Simulation summary

When AlCaNi2 (Pmmn, #59) is calculated with r2SCAN, the avg. Bader vol. (Ca) is 14.8 Å^3, the avg. Bader vol. (Ni) is 22.6 Å^3 and the avg. Bader vol. (Al) is 11.4 Å^3.
When Mg7SBr12 (R-3) is calculated with r²SCAN+rVV10, the avg. Bader vol. (Mg) is 5.9 Å^3, the avg. Bader vol. (S) is 31.1 Å^3 and the avg. Bader vol. (Br) is 36.2 Å^3.